Calculated properties

DFT-PBEsol gives intermetallic TiWIrAl (space group F4̄3m) a lowest optical phonon at the zone centre (negative if imaginary) of 122.9 cm⁻¹, an electron-phonon coupling constant λ of 0.640 and an electrons' mean free path at 300 K of 2.741 nm.
PBE+D3(BJ) predicts that a freestanding sheet of GeScSbSe₄ (two layers, turned 180°, Se over Sb) has a binding energy of the two layers of 0.373 J/m².
DFT-r2SCAN gives intermetallic AcPd₂Bi (space group Fm3̄m) a density of 11.28 g/cm³, an energy above competing phases of 148 meV/atom, a cohesive energy of 4.19 eV/atom and a states at Fermi level of 0.30 per eV per atom.
r2SCAN+rVV10 predicts that Na₃SCl (space group P6₃mc) has a lowest optical vibration at Γ of 32 cm⁻¹, a highest vibration at Γ, with the longitudinal shift of 304 cm⁻¹ and a mean frequency of the polar vibrations of 191 cm⁻¹.
LAK gives LiO₃Br (space group R3m) a calculated smallest direct gap of 4.309 eV.
r2SCAN+rVV10 gives BiGaO3 (space group R-3) a density of 7.48 g/cm³, an energy above competing phases of 75 meV/atom and a cohesive energy of 4.51 eV/atom.
a learned potential, which relaxed it where DFT didn't gives CaAlOsO₅ (calcium aluminum osmium oxide) (space group C2/c) a volume, as a learned potential alone relaxes it of 11.97 Å³ per atom, a formation energy, as a learned potential alone relaxes it of -2.404 eV per atom and an energy above rivals, as a learned potential alone relaxes it of 27 meV per atom.
DFT-PBEsol gives D022 TiAl₃ (+0.75% biaxial strain in the (001) plane) a lowest optical phonon at the zone centre (negative if imaginary) of 200.5 cm⁻¹, a resistivity from phonons at 300 K (in the basal plane) of 10.54 μΩ cm, a resistivity from phonons at 300 K (along c) of 11.14 μΩ cm, an electron-phonon coupling constant λ of 0.168 and an electrons' mean free path at 300 K of 14.32 nm. As measured, TiAl3 (I4/mmm) has a resistivity of 20 μΩ cm (film, approximate value).
DFT-r2SCAN gives intermetallic Ta₂V₂CrOs₃ (space group Pm) a largest atomic moment of 1.55 μB, a magnetisation of 0.12 T, a size of the spin polarisation at Fermi level of 27 % and a lead of parallel spins over the best other order of 3 meV per magnetic atom.
r2SCAN+rVV10, from the optical spectrum gives InTa₂Se₄ (indium tantalum selenide) (space group Imm2) a plasma energy of the free electrons of 2.17 eV.
DFT-r2SCAN gives CaMnO₄ (calcium manganese oxide) (space group I4₁/a) a density of 3.61 g/cm³, an energy above competing phases of 59 meV/atom, a cohesive energy of 4.91 eV/atom and a states at Fermi level of 0.40 per eV per atom.
HSE06@PBE gives the (100) face of PbFCl-type ZrOS (5.4 Å film) a calculated smallest direct gap of 2.725 eV.